Within PBEsol, Mg4GeSiO8 (space group F-43m) is found to have a cell volume (56 atoms) of 546.5 Å³.

Within r²SCAN, potassium fluorozirconate (K2ZrF6) (space group P-31m) is found to have a unit cell volume (9 atoms) of 163.4 Å³.

C10H10O2S2 (space group C2/c) was studied in r2SCAN+D3(BJ), where its cell volume V (Z = 4) equals 980.4 Å³ and its volume per atom equals 10.21 Å³.

Within r²SCAN, MgSnP2 (space group R3m) is found to have a unit-cell volume (hexagonal axes) of 300.5 Å³, a number of atoms in the cell of 12 and a volume per atom of 25.04 Å³.

Within PBE, PdMnSb (space group I-4m2) (remark: not the ground state) is found to have a unit cell volume of 121.3 Å³ and a number of atoms in the cell of 6.

Within PBEsol, NiNb (space group P21/m) is found to have a unit cell volume of 55.34 Å³ and a number of formula units Z of 2.

Within r2SCAN+rVV10, Cs2KAgO2 (space group Pnnm) is found to have a unit-cell volume of 302.0 Å³, a number of atoms in the cell of 12 and a volume per atom of 25.17 Å³.

Within PBEsol, Pb2SeTe (space group Pmm2) is found to have a volume of the conventional unit cell of 125.1 Å³ and a number of formula units Z of 1.

copper molybdate (CuMoO4) (space group I41/a) was studied in r²SCAN, where its unit cell volume equals 274.6 Å³, its number of atoms in the cell equals 24 and its volume per atom equals 11.44 Å³.

Bi2FeO5 (space group P21) was studied in r2SCAN+U, where its conventional cell volume equals 229.9 Å³ and its number of formula units Z equals 2.

Within PET-MAD-S 1.6 (machine-learned potential), Ag5Si (space group Amm2) is found to have a unit cell volume of 202.8 Å³, a number of formula units Z of 2 and a volume per atom of 16.90 Å³.

sodium manganese dioxide (NaMnO2) (space group C2/c) was studied in r²SCAN, where its unit cell volume (Z = 4) equals 168.3 Å³.

ZB gallium arsenide was studied in AFQMC, where its cell volume V equals 180.7 Å³ and its number of atoms in the cell equals 8.

gray tin (tin) was studied in r2SCAN+D3(BJ), where its cell volume (8 atoms) equals 278.3 Å³.

Within PBE, PbCaZrSnO6 (space group F-43m) is found to have a volume of the unit cell of 562.3 Å³, a number of atoms in the cell of 40 and a volume per atom of 14.06 Å³.

FrSrAs (space group P4/nmm) was studied in r2SCAN+rVV10, where its cell volume equals 247.6 Å³ and its number of atoms in the cell equals 6.

Hg2Zn2S3Te (space group P3m1) was studied in Stillinger-Weber (force field), where its volume of the unit cell (8 atoms) equals 193.5 Å³.

Within HSEsol, sodium hexafluorobismuthate (NaBiF6) (space group R-3) is found to have a unit cell volume (hexagonal axes, 24 atoms) of 425.0 Å³.

AgCu3 (space group Cmmm) was studied in PBEsol, where its volume of the unit cell equals 102.2 Å³, its number of atoms in the cell equals 8 and its volume per atom equals 12.78 Å³.

Within LDA, TaAl (space group P-6m2) is found to have a conventional cell volume of 33.06 Å³ and a number of atoms in the cell of 2.

C14H26PdO6 (space group P-1) was studied in r2SCAN+rVV10, where its cell volume equals 395.4 Å³ and its number of atoms in the cell equals 47.

calcium monophosphide (CaP) (space group P-62m) was studied in PET-OMat-S (machine-learned potential), where its conventional cell volume equals 291.1 Å³, its number of formula units Z equals 6 and its volume per atom equals 24.26 Å³.

ZrIrGe (space group P-6m2) was studied in optB88-vdW, where its unit cell volume equals 51.41 Å³, its number of atoms in the cell equals 3 and its volume per atom equals 17.14 Å³.

Within r²SCAN, SnHg2Zn2S5 (space group Imm2) is found to have a volume of the unit cell (20 atoms) of 476.9 Å³.